Computed values

We ran r²SCAN on CaCu5-type YCo5 and found that its unit-cell volume is 82.50 Å³, its number of atoms in the cell is 6 and its volume per atom is 13.75 Å³.
When tetragonal Ti3Mo2Al intermetallic (No. 123) is calculated with MACE-MPA-0 (machine-learned potential), the cell volume V is 96.80 Å³ and the number of atoms in the cell is 6.
When cubic magnesium cadmium oxide MgCd3O4 (No. 215) is calculated with AM05, the unit cell volume is 120.6 Å³ and the number of formula units Z is 1.
We ran MACE-MPA-0 (machine-learned potential) on TaOS (Pmn21) and found that its unit cell volume (6 atoms) is 94.09 Å³ and its volume per atom is 15.68 Å³.
We ran PET-OMat-S (machine-learned potential) on 1T-NiTe2 (No. 164) and found that its unit cell volume (3 atoms) is 68.37 Å³.
When orthorhombic MnCuAu intermetallic (No. 62) is calculated with r²SCAN, the conventional cell volume is 176.8 Å³, the number of formula units Z is 4 and the volume per atom is 14.73 Å³.
We ran GFN1-xTB (tight binding) on TiGeSi4N8 (I-4) and found that its cell volume is 298.5 Å³, its number of formula units Z is 2 and its volume per atom is 10.66 Å³.
We ran HSE06 on Mg2CdY3Au2Ag (Amm2) and found that its unit cell volume (Z = 2) is 413.6 Å³.